First-principles data

Task: estimate the DFT-PBE result for Zn3SiO5 (space group #129) ((001) biaxial strain, ε = -1%) (remark: doubtful).
Answer: hole mass (harmonic mean over directions) 1.469 m_e

Task: estimate the DFT-PBEsol result for ZnO (space group F-43m).
Answer: hole mass (harmonic mean over directions) 0.346 m_e, shear modulus (Hill average) 38.82 GPa, Young's modulus (Hill average) 107.0 GPa, elastic constant C11 171.9 GPa and elastic constant C12 134.4 GPa
Experimentally, ZnO (P63mc) has a shear modulus of 45.6 GPa (ceramic, pore-free) and a Young's modulus of 125 GPa (polycrystal, 298 K). Experimentally, ZnO (wurtzite, P63mc) has a hole mass of 0.59 m_e (single value).

Task: estimate the vdW-DF-cx result for ordered Ge0.5Si0.5C (space group #115) (-1% strain applied along the [001] axis).
Answer: hole mass (harmonic mean over directions) 0.409 m_e, energy relative to the unstrained cell 0.969 meV/atom and uniaxial stress, positive in tension -2.698 GPa

Q: What does DFT (LDA) give for rock-salt CsF (space group #225) (at 2 GPa)?
A: The hole mass (harmonic mean over directions) is 1.594 m_e.

Q: What does GLLB-SC give for HgCd3S2Se2 (space group #6)?
A: The hole mass (harmonic mean over directions) is 0.241 m_e.

Task: estimate the RPBE result for SiGe3O8 (space group Immm).
Answer: hole mass (harmonic mean over directions) 1.322 m_e

Q: What does GLLB-SC give for rhombohedral GeTe?
A: The hole mass (harmonic mean over directions) is 0.225 m_e.
As measured, it has a hole mass of 0.3 m_e (2e+20 carriers per cm³, density-of-states).

Task: estimate the PBE+D3(BJ) result for rutile MgF2 (-1% strain applied along the [001] axis).
Answer: hole mass (harmonic mean over directions) 2.994 m_e, energy relative to the unstrained cell 0.701 meV/atom and uniaxial stress, positive in tension -1.683 GPa